Calculated properties

With DFT-PBEsol, we obtain for CPbZr3 in Cmcm, no. 63 a conventional cell volume of 380.4 Å³, a number of formula units Z of 4 and a volume per atom of 19.02 Å³.